{"compound": "Tl2Ce2PaS6", "space_group": "C2/m", "method": "r2SCAN+rVV10", "mh at 2° to [100] [m_0]": 8.2, "hole effective mass along the b axis [m_0]": 8.6}
{"compound": "alpha-MoTe2", "system": "point defect F_Te", "method": "DD-RSH-CAM", "(+/0) defect level above the top of the valence band [eV]": 0.41, "(+/0) defect level below the bottom of the conduction band [eV]": 0.74}